Simulation summary

Compound & Symmetry & Functional & Electrons per atom (filled shells, O 2p) & Band centre from the valence band top (filled shells, O 2p) [eV] \\
\hline
Gd3ReO7 & Cmcm & r2SCAN & 4.9 & -4.23 \\